First-principles data

r2SCAN meta-GGA predicts that wurtz-stannite SnCdLi2S4 has a VB1–VB2 splitting of 0.00 eV.

r2SCAN meta-GGA gives SrNi3Sn2 (space group P63/mmc) a N(EF) with SOC of 0.48 per eV per atom.